Simulation summary

* LaPdAuSn (space group P-6m2, #187): r²SCAN unscreened plasma energy of free electrons 3.88 eV, least unscreened plasma energy over polarisations 2.51 eV, lowest plasmon 11.80 eV, sunlight absorbed by an opaque piece 44 %, daylight through a 10 nm film 37 %, width of hyperbolic range 0.00 eV